We ran PBEsol+DMFT on tetragonal Co1 Ge2 Ir1(110) surface in P4/mmm (film 4.1 angstroms in thickness) and found that its linear specific heat coefficient γ is 22.808 mJ/(mol K²).
When Co2Pt in P-3m1 (-1% biaxial strain in the (0001) plane) is calculated with PBEsol+DMFT, the linear specific heat coefficient γ is 45.42 mJ/(mol K²).
We ran PBEsol+DMFT on CoNi7B4 in Amm2 and found that its linear specific heat coefficient γ is 27.40 mJ/(mol K²).
We ran PBEsol+DMFT on tetragonal Ag1 Al1 Ti2 in P4/mmm and found that its linear specific heat coefficient γ is 18.252 mJ/(mol K²).